Simulation summary

crystal  space group  system  theory  remark  result  measured
Ti2Co4GaAl  P4/mmm  -  r2SCAN meta-GGA  -  volume 12 Å³/atom  -
CuPt9Nb2  #123  -  r2SCAN meta-GGA  -  formation energy -0.5 eV/atom  -
Al4SbAs3  #215  -  r2SCAN + spin-orbit coupling  -  valence split off energy 0.42 eV; valence spin splitting 0.00 meV; conduction spin splitting 0.00 meV  -
KTaO3  Pm-3m  started as P4mm  PET-OMat-S (machine-learned potential)  -  energy relative to the Pm-3m structure 0.00 meV/atom  -
Al2AuPd6  #12  -  r2SCAN meta-GGA  -  formation energy -0.5 eV/atom  -
VBaSbO6  #163  -  r2SCAN meta-GGA  -  electrons per atom (filled shells, Ba 5p) 5.9; band centre from the valence band top (filled shells, Ba 5p) -9.78 eV; electrons per atom (filled shells, V 3d) 2.8; band centre from the valence band top (filled shells, V 3d) -3.08 eV; electrons per atom (filled shells, Sb 5s) 0.7; band centre from the valence band top (filled shells, Sb 5s) -7.07 eV  -
CuCaSrGeSi2  #69  -  r2SCAN meta-GGA  -  permittivity at 633 nm (ε1) 14; permittivity at 633 nm (ε2) 13  -
YSb5O12  #166  at a temperature of 300 K  r2SCAN meta-GGA  -  median free path (heat carriers) 1.6 nm; median speed (heat carriers) 2.3 km/s; median lifetime (heat carriers) 0.88 ps  -
Nb4SnGeC2  P-6m2  -  r2SCAN meta-GGA  -  electrons per atom (filled shells, Nb 4d) 4.1; band centre from the Fermi level (filled shells, Nb 4d) -3.31 eV; electrons per atom (filled shells, Sn 5s) 1.4; band centre from the Fermi level (filled shells, Sn 5s) -8.02 eV; electrons per atom (filled shells, Sn 5p) 2.7; band centre from the Fermi level (filled shells, Sn 5p) -3.69 eV  -
HfSiO4  #141  nitrogen-for-oxygen substitution complexed with a phosphorus-for-silicon substitution (NO–PSi)  PBE0  N_O–P_Si(+5) may not be converged  transition level above valence band (+5/+2) 1.20 eV  -
Ce  #63  -  r2SCAN meta-GGA  -  net magnetic moment 0.1 μB/atom  -
TlPd2F5  Imma  -  r2SCAN meta-GGA  -  field gradient Vzz (Tl) 4.63 ×10²¹ V/m²; field gradient's asymmetry (Tl) 0.95  -
AlTlS2  #15  -  r2SCAN+rVV10  -  vibrational free energy (50 K) 37 meV/atom; vibrational free energy (100 K) 31 meV/atom; vibrational free energy (200 K) 7 meV/atom; vibrational free energy (298 K) -25 meV/atom; vibrational free energy (600 K) -167 meV/atom; vibrational free energy (1000 K) -413 meV/atom  -
CdCuKF6  #74  -  r2SCAN meta-GGA  -  mean Bader basin volume (K) 20.6 Å³; mean Bader basin volume (Cu) 6.9 Å³; mean Bader basin volume (Cd) 14.2 Å³; mean Bader basin volume (F) 14.4 Å³  -
glassy C:H (17 at.% H, 1.867 g/cm3)  -  -  r2SCAN+rVV10  a learned potential made the glass  harmonic heat capacity (100 K) 0.171 J/(g K); harmonic heat capacity (150 K) 0.326 J/(g K); harmonic heat capacity (200 K) 0.498 J/(g K); harmonic heat capacity (250 K) 0.673 J/(g K); harmonic heat capacity (300 K) 0.845 J/(g K); harmonic heat capacity (400 K) 1.15 J/(g K)  -
AgSrSbTe3  #11  -  r2SCAN+rVV10  -  elastic constant (C44) 16.4 GPa; elastic constant (C55) 14.8 GPa; elastic constant (C66) 33.9 GPa; elastic constant (C15) -3.0 GPa; elastic constant (C25) -0.8 GPa; elastic constant (C35) -0.2 GPa  -
ZnCu2SiS2Te2  #5  -  B3LYP  -  volume 23 Å³/atom  -
PtNi2  P-3m1  on the lattice of CoNi2  r2SCAN meta-GGA  -  calculated band gap 0.0 eV  -
GeCl3F3Si  #12  external pressure of 3 GPa  r2SCAN+rVV10+SOC  -  mean electron effective mass 0.73 m_e  -
Cd4Os7Pr23  #186  -  r2SCAN meta-GGA  -  volume 29 Å³/atom  -
AlMnCu2 Heusler alloy  -  -  optB88-vdW  -  net magnetic moment 0.9 μB/atom  saturation moment per atom 0.9 μB
Ti2TaV3C4  P-3m1  -  MACE-MPA-0 (machine-learned potential)  -  formation energy -0.5 eV/atom  -
GaNb4C2P(11-20) slab  #187  6.4 Å thick film  DFT (PBEsol)  -  work function 3.8 eV  -
Bi2Sr6SbI3  #12  -  r2SCAN+rVV10  -  electrons per atom (filled shells, Bi 6s) 1.8; band centre from the valence band top (filled shells, Bi 6s) -9.38 eV; electrons per atom (filled shells, Bi 6p) 5.0; band centre from the valence band top (filled shells, Bi 6p) -0.73 eV; electrons per atom (filled shells, Sb 5s) 1.8; band centre from the valence band top (filled shells, Sb 5s) -7.85 eV  -
GaAg3Ca2  #166  -  r2SCAN meta-GGA  -  formation energy -0.3 eV/atom  -
TiTa2O6  #136  neutral antisite tantalum on the titanium sublattice (TaTi), supercell size: 36 atoms  PBEsol+DMFT  -  largest lasting moment of a d shell in the paramagnet 0.950 μB; largest instantaneous moment of a d shell 1.391 μB  -
AlPt2  #62  -  PET-OMat-S (machine-learned potential)  -  volume 15 Å³/atom  -
Ni4ZrSc5(101) slab  #123  Ni-terminated, with Sc and Ni beneath  r2SCAN meta-GGA  -  work function 3.8 eV  -
hexagonal La2O3  P-3m1  Ag on La's site, in the growth that favours it most  r2SCAN with HSE06 band edges  further charges may be stable  formation energy with Fermi level at valence band top (charge +2) -0.14 eV; formation energy with Fermi level at valence band top (charge +1) 1.55 eV; formation energy with Fermi level at valence band top (charge 0) 2.24 eV; formation energy with Fermi level at valence band top (charge -1) 4.15 eV; formation energy with Fermi level at valence band top (charge -2) 5.81 eV; formation energy with Fermi level at valence band top (charge -3) 10.82 eV  -
SnZn2SiAs4  #82  -  r2SCAN meta-GGA  -  distance to the next valence band 0.00 eV  -
MoW2V  #216  -  r2SCAN meta-GGA  -  states at the Fermi level 0.43 per eV per atom  -
In4NAs3  #25  -  DFT (PBEsol)  -  density of states within about 0.2 eV of the Fermi level 0.051 states/eV per atom  -